DFT results

Crystal & Space group & Method & Result \\
\hline
Al2 As1 Sb1 & Pmm2 & r2SCAN & lowest optical phonon at the zone centre (negative if imaginary) 55.73 cm⁻¹; mean linear thermal expansion coefficient at 300 K 4.321 10⁻⁶/K; mean Grüneisen parameter at 300 K 0.583; heat capacity at constant pressure at 300 K 89.68 J/(mol K); entropy at 298.15 K 119.24 J/(mol K) \\
Ag1 In1 O8 Se2 & C2/m & PBEsol & lowest optical phonon at the zone centre (negative if imaginary) 41.62 cm⁻¹; mean linear thermal expansion coefficient at 300 K 18.90 10⁻⁶/K; mean Grüneisen parameter at 300 K 0.732; heat capacity at constant pressure at 300 K 233.0 J/(mol K); entropy at 298.15 K 298.0 J/(mol K) \\
As3 Ga4 P1 & I$\bar{4}$2m & PET-OMAD-S (machine-learned potential) & lowest optical phonon at the zone centre (negative if imaginary) 72.23 cm⁻¹; mean linear thermal expansion coefficient at 300 K 5.768 10⁻⁶/K; mean Grüneisen parameter at 300 K 0.670; heat capacity at constant pressure at 300 K 184.72 J/(mol K); entropy at 298.15 K 258.48 J/(mol K) \\
NiAs-type SnCu & - & PBEsol & lowest optical phonon at the zone centre (negative if imaginary) 114.9 cm⁻¹; mean linear thermal expansion coefficient at 300 K 15.78 10⁻⁶/K; thermal expansion coefficient across the c axis at 300 K 16.25 10⁻⁶/K; thermal expansion coefficient along the c axis at 300 K 14.83 10⁻⁶/K; mean Grüneisen parameter at 300 K 1.968; heat capacity at constant pressure at 300 K 49.92 J/(mol K) \\
SnSi5C6 & P3m1 & PET-OMAD-S (machine-learned potential) & lowest optical phonon at the zone centre (negative if imaginary) 88.94 cm⁻¹; mean linear thermal expansion coefficient at 300 K 2.575 10⁻⁶/K; mean Grüneisen parameter at 300 K 0.688; heat capacity at constant pressure at 300 K 178.1 J/(mol K); entropy at 298.15 K 141.6 J/(mol K) \\
Al1 O4 W1 & P2$_{1}$/c & PET-OMAD-S (machine-learned potential) & lowest optical phonon at the zone centre (negative if imaginary) 114.9 cm⁻¹; mean linear thermal expansion coefficient at 300 K 4.542 10⁻⁶/K; mean Grüneisen parameter at 300 K 1.031; heat capacity at constant pressure at 300 K 109.38 J/(mol K); entropy at 298.15 K 94.50 J/(mol K) \\
InAl3P3As & Pmm2 & PET-OMAD-S (machine-learned potential) & lowest optical phonon at the zone centre (negative if imaginary) 65.94 cm⁻¹; mean linear thermal expansion coefficient at 300 K 3.443 10⁻⁶/K; mean Grüneisen parameter at 300 K 0.475; heat capacity at constant pressure at 300 K 173.12 J/(mol K); entropy at 298.15 K 209.52 J/(mol K) \\
Ir1 Mo1 Ti2 & Fm$\bar{3}$m & PBEsol & lowest optical phonon at the zone centre (negative if imaginary) 176.4 cm⁻¹; mean linear thermal expansion coefficient at 300 K 6.676 10⁻⁶/K; mean Grüneisen parameter at 300 K 1.720; heat capacity at constant pressure at 300 K 94.64 J/(mol K); entropy at 298.15 K 114.32 J/(mol K) \\